r2SCAN+rVV10 predicts that Se<sub>6</sub>Ta<sub>2</sub>Zr (C2/m, No. 12) has a reflectance trough wavelength of 410 nm and a reflectivity at the dip of 20 %.
r2SCAN gives C<sub>7</sub>Sc<sub>5</sub>W<sub>2</sub> (Cmmm, No. 65) a reflectance trough wavelength of 670 nm and a reflectivity at the dip of 39 %.
r2SCAN gives InLa<sub>2</sub>Si<sub>3</sub>Zn<sub>4</sub> (P-4m2, No. 115) a reflectance trough wavelength of 410 nm and a reflectivity at the dip of 55 %.
r2SCAN predicts that AlZn<sub>2</sub> (P-3m1, No. 164) has a reflectance trough wavelength of 520 nm and a reflectivity at the dip of 80 %.
r2SCAN gives Al<sub>3</sub>CuY<sub>2</sub> (P6<sub>3</sub>/mmc, No. 194) a reflectance trough wavelength of 400 nm and a reflectivity at the dip of 45 %.
r2SCAN gives Au<sub>2</sub>Ba<sub>3</sub>Zn (P4/mmm, No. 123) a reflectance trough wavelength of 400 nm and a reflectivity at the dip of 14 %.
r2SCAN gives CuSbV (I4/mmm, No. 139) a reflectance trough wavelength of 530 nm and a reflectivity at the dip of 46 %.
r2SCAN predicts that ScAgAu2 (Pmmn) has a reflectance trough wavelength of 400 nm and a reflectivity at the dip of 31 %.
r2SCAN+rVV10 gives BiS<sub>8</sub>Sb<sub>4</sub> (F-43m, No. 216) a reflectance trough wavelength of 410 nm and a reflectivity at the dip of 31 %.
r2SCAN gives Ca<sub>2</sub>GaZn<sub>3</sub> (Cm, No. 8) a reflectance trough wavelength of 670 nm and a reflectivity at the dip of 61 %.
r2SCAN predicts that Cu<sub>4</sub>PdZn<sub>4</sub> (I4/mmm, No. 139) has a reflectance trough wavelength of 480 nm and a reflectivity at the dip of 45 %.